DFT (r2SCAN) predicts that RhSbSe (P213) has a formation energy of -0.64 eV/atom. r2SCAN + SOC predicts that hole-type charge carriers in Ca3Ga2N4 (C2/c) has a Seebeck coefficient at 300 K (doping 1e+18 per cm³) of 483 μV/K, a Seebeck coefficient at 300 K (doping 1e+19 per cm³) of 288 μV/K, a Seebeck coefficient at 300 K (doping 1e+20 per cm³) of 123 μV/K and a Seebeck coefficient at 300 K (doping 1e+21 per cm³) of 54 μV/K. DFT (r2SCAN) gives the (103) face of O10Ru2Ta3 (P42/mnm) a surface energy of 1.31 J/m2. DFT (r2SCAN) predicts that Ca3In8Zn3 (Immm) has a plasma frequency of 4.27 eV, a rms Fermi velocity of 7.15 ×10⁵ m/s, a resistivity times mean free path of 20.6 ×10⁻¹⁶ Ω m², a lowest plasma frequency of 4.18 eV, a highest plasma frequency of 4.33 eV and a resistivity times mean free path along best axis of 19.2 ×10⁻¹⁶ Ω m². DFT (r2SCAN) gives manganese ferrocyanide (Mn2Fe(CN)6) (P-31m) a largest atomic moment of 4.22 μB, a magnetisation of 0.00 T and a lead of parallel spins over the best other order of -9 meV per magnetic atom. DFT (r2SCAN) predicts that GaNOZn (Pca21) has a percent change of axes for 1 percent of volume (a) of 0.33, a percent change of axes for 1 percent of volume (b) of 0.35 and a percent change of axes for 1 percent of volume (c) of 0.32. r2SCAN + SOC predicts that sodium cyanate (NaOCN) (R3m) has a r2SCAN gap with the coupling of 4.98 eV. r2SCAN+rVV10 gives Ca3Cl3S2SeTl3 (Cm) (+2% uniaxial strain along [100], other dimensions held) a lowest optical phonon at the zone centre (negative if imaginary) of 41.45 cm⁻¹. DFT (r2SCAN) gives LuO3Pr perovskite a highest polar longitudinal frequency of 609 cm-1. DFT (r2SCAN) predicts that BaIn2Pt (Cmcm) has a width of hyperbolic range of 0.00 eV and a mean interband ε2 from 800 to 2500 nm of 31. r2SCAN+rVV10 gives the (10-11) face of Ba2CaTe3 (P-3m1) (top layer a half layer of Ca, then Te) a tensile surface stress averaged over directions of -0.2 N/m. r2SCAN+rVV10 predicts that RbBaNbS4 (P21/m) has a nearest neighbours (Nb–S) of 2.27 Å, a nearest neighbours (Ba–S) of 3.16 Å and a nearest neighbours (Rb–S) of 3.38 Å.